Calculations on Fm-3m BaTe(100) on Cmcm CsCuO(100) with r2SCAN+rVV10 yield a work of separation of 0.516 J/m², a shortest distance across of 2.42 Å and an interface dipole of 0.955 eV.
Calculations on HgCdTe2(100) [zincblende (110)]/LiZnP(110) with r2SCAN+rVV10 yield a work of separation of 0.43 J/m², a shortest distance across of 2.53 Å and an interface dipole of 0.63 eV.
With r2SCAN+rVV10, we obtain for a two-layer SnSe slab a work of separation of 0.501 J/m², a shear stiffness of 36.8 GPa/nm and a gap between the layers' outermost nuclei of 2.77 Å.
With r2SCAN+rVV10, we obtain for LuPd(110)/ZnGeP2(110) (remark: this method failed a lab check: work of separation) a work of separation of 1.95 J/m².
With r2SCAN+rVV10, we obtain for Pbca PdS2(001) on Ibam Na3AgO2(001) a work of separation of 0.445 J/m², a shortest distance across of 2.81 Å and an interface dipole of 2.27 eV.
Calculations on IrGe(101)/InSe(0001) [P6_3/mmc] with r2SCAN+rVV10 (remark: this method failed a lab check: work of separation) yield a work of separation of 0.38 J/m².
With r2SCAN+rVV10, we obtain for KHoS2(10-14)/PbSe(110) a work of separation of 0.48 J/m², a shortest distance across of 2.96 Å and an interface dipole of -0.55 eV.
With r2SCAN+rVV10, we obtain for Ag(111) in contact with anti-CdI2-structured Nb2C(0001) a work of separation of 3.15 J/m², a work of adhesion (at most twice the metal's surface energy) of 2.48 J/m², a contact angle of 0 degrees and a spacing of 2.50 Å.
With r2SCAN+rVV10, we obtain for Pd2Si(11-21)/Ni2Si(001) a work of separation of 3.17 J/m², a shortest distance across of 2.23 Å and a contact potential of 0.33 eV.
With r2SCAN+rVV10, we obtain for Fm-3m Xe(111) on P63/mmc BaAgP(11-20), fit 3 a work of separation of 0.200 J/m², a shortest distance across of 4.04 Å and an interface dipole of -0.347 eV.
With r2SCAN+rVV10, we obtain for W(110) on B2O3(01−11) (trigonal boria structure) (remark: this method failed a lab check: a work of adhesion's change between two substrates) a work of separation of 0.75 J/m², a work of adhesion (at most twice the metal's surface energy) of 0.75 J/m² and a contact angle of 144 degrees.
With r2SCAN+rVV10, we obtain for ZnSe(110)/LaOF(100) a work of separation of 1.20 J/m², a shortest distance across of 1.96 Å and an interface dipole of 2.45 eV.